Within r²SCAN+rVV10, an amorphous solid of 69.1% In2O3, 14.1% SnO2, 16.7% ZnO by moles (remark: a learned potential made the glass) is found to have a Cahill-Pohl lower limit to the thermal conductivity at 300 K of 0.89 W m-1 K-1, a Cahill–Pohl κ_min in the high-temperature limit of 0.99 W m-1 K-1, a longitudinal speed of sound of 4.97 km s⁻¹ and a transverse acoustic velocity of 2.48 km s⁻¹.

Ge24Sb28Te23Se25 glass was studied in r²SCAN+rVV10 (remark: a learned potential made the glass; its conductivities tend to be high), where its Cahill-Pohl lower limit to the thermal conductivity at 300 K equals 0.28 W m-1 K-1, its Cahill–Pohl κ_min in the high-temperature limit equals 0.29 W m-1 K-1, its longitudinal speed of sound equals 2.44 km s⁻¹ and its transverse acoustic velocity equals 1.31 km s⁻¹.

80.2ZrO2·7Al2O3·12.8SiO2 glass was studied in r²SCAN+rVV10 (remark: a learned potential made the glass), where its Cahill-Pohl lower limit to the thermal conductivity at 300 K equals 1.1 W m-1 K-1, its Cahill–Pohl κ_min in the high-temperature limit equals 1.3 W m-1 K-1, its longitudinal speed of sound equals 6.20 km s⁻¹ and its transverse acoustic velocity equals 3.24 km s⁻¹.

Within r²SCAN+rVV10, amorphous Si51La34B15 oxide (remark: a learned potential made the glass) is found to have a Cahill-Pohl lower limit to the thermal conductivity at 300 K of 0.87 W m-1 K-1, a Cahill–Pohl κ_min in the high-temperature limit of 0.96 W m-1 K-1, a longitudinal speed of sound of 4.88 km s⁻¹ and a transverse acoustic velocity of 2.53 km s⁻¹.

As11Te50Se39 glass was studied in r²SCAN+rVV10 (remark: a learned potential made the glass; its conductivities tend to be high), where its Cahill-Pohl lower limit to the thermal conductivity at 300 K equals 0.24 W m-1 K-1, its Cahill–Pohl κ_min in the high-temperature limit equals 0.24 W m-1 K-1, its longitudinal speed of sound equals 2.16 km s⁻¹ and its transverse acoustic velocity equals 1.15 km s⁻¹.

Within r²SCAN+rVV10, amorphous As22Ge14Se64 (remark: a learned potential made the glass; its conductivities tend to be high) is found to have a Cahill-Pohl lower limit to the thermal conductivity at 300 K of 0.24 W m-1 K-1, a Cahill–Pohl κ_min in the high-temperature limit of 0.25 W m-1 K-1, a longitudinal speed of sound of 2.07 km s⁻¹ and a transverse acoustic velocity of 1.12 km s⁻¹.

amorphous Si68Al18P14 oxide was studied in r²SCAN+rVV10 (remark: a learned potential made the glass), where its Cahill-Pohl lower limit to the thermal conductivity at 300 K equals 1.0 W m-1 K-1, its Cahill–Pohl κ_min in the high-temperature limit equals 1.2 W m-1 K-1, its longitudinal speed of sound equals 5.82 km s⁻¹ and its transverse acoustic velocity equals 3.44 km s⁻¹.

Within r²SCAN+rVV10, 58SiO2·30GeO2·12ZrO2 glass (remark: a learned potential made the glass; the cells have voids) is found to have a Cahill-Pohl lower limit to the thermal conductivity at 300 K of 0.85 W m-1 K-1, a Cahill–Pohl κ_min in the high-temperature limit of 0.94 W m-1 K-1, a longitudinal speed of sound of 4.78 km s⁻¹ and a transverse acoustic velocity of 2.77 km s⁻¹.

Ge41Si25Se29S5 glass was studied in r²SCAN+rVV10 (remark: a learned potential made the glass; its conductivities tend to be high), where its Cahill-Pohl lower limit to the thermal conductivity at 300 K equals 0.52 W m-1 K-1, its Cahill–Pohl κ_min in the high-temperature limit equals 0.55 W m-1 K-1, its longitudinal speed of sound equals 3.88 km s⁻¹ and its transverse acoustic velocity equals 2.22 km s⁻¹.

Ge46Si17Se37 glass was studied in r²SCAN+rVV10 (remark: a learned potential made the glass; its conductivities tend to be high), where its Cahill-Pohl lower limit to the thermal conductivity at 300 K equals 0.47 W m-1 K-1, its Cahill–Pohl κ_min in the high-temperature limit equals 0.49 W m-1 K-1, its longitudinal speed of sound equals 3.54 km s⁻¹ and its transverse acoustic velocity equals 2.04 km s⁻¹.

amorphous Al35Hf35Zr30 oxide was studied in r²SCAN+rVV10 (remark: a learned potential made the glass), where its Cahill-Pohl lower limit to the thermal conductivity at 300 K equals 1.1 W m-1 K-1, its Cahill–Pohl κ_min in the high-temperature limit equals 1.2 W m-1 K-1, its longitudinal speed of sound equals 5.59 km s⁻¹ and its transverse acoustic velocity equals 3.00 km s⁻¹.

38.5Ta2O5·46.2BaO·15.4Al2O3 glass was studied in r²SCAN+rVV10 (remark: a learned potential made the glass), where its Cahill-Pohl lower limit to the thermal conductivity at 300 K equals 0.68 W m-1 K-1, its Cahill–Pohl κ_min in the high-temperature limit equals 0.72 W m-1 K-1, its longitudinal speed of sound equals 3.90 km s⁻¹ and its transverse acoustic velocity equals 2.04 km s⁻¹.

Within r²SCAN+rVV10, 28Ga2O3·40GeO2·26.7WO3·5.3In2O3 glass (remark: a learned potential made the glass) is found to have a Cahill-Pohl lower limit to the thermal conductivity at 300 K of 0.72 W m-1 K-1, a Cahill–Pohl κ_min in the high-temperature limit of 0.77 W m-1 K-1, a longitudinal speed of sound of 4.00 km s⁻¹ and a transverse acoustic velocity of 2.14 km s⁻¹.

Within r²SCAN+rVV10, 50La2O3·50Ta2O5 glass (remark: a learned potential made the glass) is found to have a Cahill-Pohl lower limit to the thermal conductivity at 300 K of 0.73 W m-1 K-1, a Cahill–Pohl κ_min in the high-temperature limit of 0.79 W m-1 K-1, a longitudinal speed of sound of 4.19 km s⁻¹ and a transverse acoustic velocity of 2.14 km s⁻¹.

Within r²SCAN+rVV10, amorphous Hf55Si34Al11 oxynitride with 50% N (remark: a learned potential made the glass) is found to have a Cahill-Pohl lower limit to the thermal conductivity at 300 K of 1.1 W m-1 K-1, a Cahill–Pohl κ_min in the high-temperature limit of 1.2 W m-1 K-1, a longitudinal speed of sound of 5.59 km s⁻¹ and a transverse acoustic velocity of 2.99 km s⁻¹.

Within r²SCAN+rVV10, amorphous Zn42Ge29W20Ga9 oxide (remark: a learned potential made the glass) is found to have a Cahill-Pohl lower limit to the thermal conductivity at 300 K of 0.77 W m-1 K-1, a Cahill–Pohl κ_min in the high-temperature limit of 0.83 W m-1 K-1, a longitudinal speed of sound of 4.05 km s⁻¹ and a transverse acoustic velocity of 2.20 km s⁻¹.